Computed values

## CuAl3As2Se2 (No. 115)
r²SCAN results
B: 73.9 GPa